With r2SCAN meta-GGA, we obtain for Ni3RhGa4 (space group R3) an interband ε2 at 0.5 eV of 47, an interband ε2 at 0.75 eV of 34, an interband ε2 at 1 eV of 23, an interband ε2 at 1.25 eV of 21, an interband ε2 at 1.5 eV of 22 and an interband ε2 at 2 eV of 19.
Calculations on ZrTiSe4 (space group P2/m) with r2SCAN+rVV10 yield an interband ε2 at 0.5 eV of 1.1, an interband ε2 at 0.75 eV of 4.9, an interband ε2 at 1 eV of 8.8, an interband ε2 at 1.25 eV of 11, an interband ε2 at 1.5 eV of 18 and an interband ε2 at 2 eV of 15.